Computed values

Within r2SCAN+rVV10, harmonic, at constant volume, Y2SeI2 (R-3m) is found to have a C_v (r2SCAN, harmonic, T = 298 K) of 120.5 J/(mol K).
Li₂PdY₃ (P4/mmm) was studied in PBEsol+DMFT, where its electronic specific-heat coefficient γ equals 13.380 mJ/(mol K²).
Zr3Fe4Ge2Si2 (Immm) was studied in r²SCAN, where its E_hull equals 10 meV atom⁻¹, its cohesion energy equals 5.38 eV atom⁻¹, its D(E_F) equals 0.51 per eV per atom, its band-structure Sommerfeld coefficient γ_band equals 13.2 mJ/(mol K²) and its theoretical density equals 6.96 g/cm3.
Within r2SCAN+rVV10, MgY₃Ca₃Te₈ (R3̄m) is found to have an E_hull of 40 meV atom⁻¹, a cohesion energy of 4.42 eV atom⁻¹, a D(E_F) of 0.23 per eV per atom, a band-structure Sommerfeld coefficient γ_band of 8.1 mJ/(mol K²), a theoretical density of 4.98 g/cm3 and a formation energy with SOC of -1.643 eV atom⁻¹.
Within PBEsol+DMFT, Ir₂CrHf (P2/m) is found to have an electronic specific-heat coefficient γ of 12.008 mJ/(mol K²).
Al₃Pt₂Ir₆Sc₇CsTe₂ (Pmmm) was studied in r2SCAN, harmonic, where its edge wavenumber ratio ν_high/ν_low for the first gap in the r2SCAN lattice vibration spectrum (1 in the absence of a gap) equals 1, its r2SCAN ZPE equals 32.5 meV atom⁻¹ and its vibrational entropy S_vib at 298 K (r2SCAN) equals 710 J/(mol K).
Within PBEsol+DMFT, Ta5NbC3 (P31m) is found to have an electronic specific-heat coefficient γ of 5.094 mJ/(mol K²).
Within r²SCAN, TiTaN (Pnma) is found to have an E_hull of 55 meV atom⁻¹, a cohesion energy of 7.06 eV atom⁻¹, a D(E_F) of 0.28 per eV per atom, a band-structure Sommerfeld coefficient γ_band of 1.95 mJ/(mol K²), a theoretical density of 10.53 g/cm3 and a formation energy with SOC of -1.253 eV atom⁻¹.
In experiments on SrSO4 (celestine, Pnma), the heat capacity is 104 J/(mol K) (291 to 324 K, mean over the temperature range). Within PET-OMAD-S (machine-learned potential), strontium sulfate (SrSO4) (I4₁/amd) is found to have a softest optical mode frequency at q = 0 (negative if unstable) of 74.24 1/cm, a directionally averaged linear coefficient of thermal expansion (CTE) at 300 K of 10.82 ×10⁻⁶ K⁻¹, an in-plane (⊥ c) coefficient of linear thermal expansion at 300 K of 10.52 ×10⁻⁶ K⁻¹, a linear expansion coefficient α_∥c at 300 K of 11.43 ×10⁻⁶ K⁻¹, a Grüneisen γ(300 K) of 1.001 and a constant-pressure heat capacity at 300 K of 102.90 J/(mol K).
Within r²SCAN, Nb2AuC (P63/mmc) is found to have an E_hull of 0.0 meV atom⁻¹, a cohesion energy of 6.45 eV atom⁻¹, a D(E_F) of 0.51 per eV per atom, a band-structure Sommerfeld coefficient γ_band of 4.80 mJ/(mol K²), a theoretical density of 10.94 g/cm3 and a formation energy with SOC of -0.485 eV atom⁻¹.
Within r²SCAN, Cu₂Ba₂SbO₆ (C2/m) is found to have an E_hull of 65 meV atom⁻¹, a cohesion energy of 4.70 eV atom⁻¹, a D(E_F) of 0.38 per eV per atom, a band-structure Sommerfeld coefficient γ_band of 9.8 mJ/(mol K²), a theoretical density of 6.37 g/cm3 and a formation energy with SOC of -1.836 eV atom⁻¹.
Within r²SCAN, PtRhVNb (Pmmm) is found to have an E_hull of 21 meV atom⁻¹, a cohesion energy of 6.13 eV atom⁻¹, a D(E_F) of 0.64 per eV per atom, a band-structure Sommerfeld coefficient γ_band of 6.00 mJ/(mol K²), a theoretical density of 12.27 g/cm3 and a formation energy with SOC of -0.576 eV atom⁻¹.
Within PBEsol+DMFT, a (100) slab of NiCoLaAs₂ (film thickness ~8 Å) is found to have an electronic specific-heat coefficient γ of 22.295 mJ/(mol K²).
IrFe₁₅ (Pm3̄m) was studied in r²SCAN, where its phonon entropy at 50 K equals 19 J/(mol K), its phonon entropy at 100 K equals 102 J/(mol K), its phonon entropy at 200 K equals 288 J/(mol K), its phonon entropy at 298 K equals 427 J/(mol K), its phonon entropy at 600 K equals 691 J/(mol K) and its phonon entropy at 1000 K equals 893 J/(mol K).
Within PBEsol+DMFT, NbTa₂O₆ (P4₂/mnm) is found to have an electronic specific-heat coefficient γ of 10.080 mJ/(mol K²).
Within r²SCAN, GaLaCa₂O (P4/mmm) is found to have an E_hull of 57 meV atom⁻¹, a cohesion energy of 4.30 eV atom⁻¹, a D(E_F) of 0.16 per eV per atom, a band-structure Sommerfeld coefficient γ_band of 1.85 mJ/(mol K²) and a theoretical density of 4.41 g/cm3.
Within r²SCAN, Sn₃Au₈ (C2/m) is found to have an E_hull of 53 meV atom⁻¹, a cohesion energy of 3.40 eV atom⁻¹, a D(E_F) of 0.28 per eV per atom, a band-structure Sommerfeld coefficient γ_band of 7.2 mJ/(mol K²), a theoretical density of 14.41 g/cm3 and a formation energy with SOC of -0.011 eV atom⁻¹.
BiNb₆Sb (Pm3̄) was studied in PBEsol, where its directionally averaged linear coefficient of thermal expansion (CTE) at 300 K equals 7.220 ×10⁻⁶ K⁻¹, its Grüneisen γ(300 K) equals 1.809, its constant-pressure heat capacity at 300 K equals 194.00 J/(mol K) and its entropy at 298.15 K equals 262.56 J/(mol K).
Pd₂NiSb₂ (Ibam) was studied in r²SCAN, where its E_hull equals 1 meV atom⁻¹, its cohesion energy equals 3.96 eV atom⁻¹, its D(E_F) equals 0.41 per eV per atom, its band-structure Sommerfeld coefficient γ_band equals 4.80 mJ/(mol K²), its theoretical density equals 9.59 g/cm3 and its formation energy with SOC equals -0.362 eV atom⁻¹.
GaSr₄Si₃ (Pmm2) was studied in r²SCAN, where its E_hull equals 3 meV atom⁻¹, its cohesion energy equals 3.55 eV atom⁻¹, its D(E_F) equals 0.24 per eV per atom, its band-structure Sommerfeld coefficient γ_band equals 4.64 mJ/(mol K²) and its theoretical density equals 3.66 g/cm3.
Within r²SCAN, PtYbSi (Pnma) is found to have an E_hull of 0.0 meV atom⁻¹, a cohesion energy of 5.28 eV atom⁻¹, a D(E_F) of 0.94 per eV per atom, a band-structure Sommerfeld coefficient γ_band of 6.66 mJ/(mol K²), a theoretical density of 12.04 g/cm3 and a formation energy with SOC of -1.176 eV atom⁻¹.
CrLaAs₂ (R3̄m) was studied in r²SCAN, where its E_hull equals 89 meV atom⁻¹, its cohesion energy equals 4.32 eV atom⁻¹, its D(E_F) equals 0.05 per eV per atom, its band-structure Sommerfeld coefficient γ_band equals 0.48 mJ/(mol K²) and its theoretical density equals 6.36 g/cm3.
Within r²SCAN, In₂Ni₂Mg (P3̄m1) is found to have an E_hull of 4 meV atom⁻¹, a cohesion energy of 3.38 eV atom⁻¹, a D(E_F) of 0.42 per eV per atom, a band-structure Sommerfeld coefficient γ_band of 4.95 mJ/(mol K²) and a theoretical density of 7.23 g/cm3.
PdRhF6 (R-3) was studied in r²SCAN, where its phonon entropy at 50 K equals 13.6 J/(mol K), its phonon entropy at 100 K equals 48.8 J/(mol K), its phonon entropy at 200 K equals 122.4 J/(mol K), its phonon entropy at 298 K equals 182.4 J/(mol K), its phonon entropy at 600 K equals 308.0 J/(mol K) and its phonon entropy at 1000 K equals 406.4 J/(mol K).